Calculated properties

* orthorhombic Li2SrTaNbO7 (Cmmm): DFT-PBEsol conventional cell volume 563.5 Å³, number of formula units Z 4
* LiCa2IrO6 (P21/c): DFT-r2SCAN conventional cell volume (Z = 2) 227.6 Å³
* MgNi2AuN (P4/mmm): r²SCAN+rVV10 conventional cell volume (Z = 1) 59.43 Å³
* Sr4Ti5Si4O22 (C2/m): DFT-r2SCAN volume of the unit cell (70 atoms) 851.2 Å³
* rhombohedral TlSbTe2 (R-3m): r²SCAN+rVV10 unit cell volume (hexagonal axes, Z = 3) 401.3 Å³
* monoclinic C2HgN2Se2 (P21/c): r²SCAN+D3(BJ)-ATM volume of the conventional unit cell (Z = 2) 300.4 Å³
* trigonal Ge2Bi2Se5 (P-3m1): r²SCAN+rVV10 unit cell volume (Z = 1) 233.3 Å³
* trigonal Th2SiI2 (P-3m1): rev-vdW-DF2 unit cell volume 171.1 Å³, number of formula units Z 1